r2SCAN meta-GGA predicts that Li4ZnP2 in R3m, No. 160 has a unit cell volume (hexagonal axes, 21 atoms) of 296.1 Å³.
r2SCAN meta-GGA gives FeGa2Ti6O6 in C2/m, No. 12 a unit cell volume of 354.3 Å³ and a number of atoms in the cell of 30.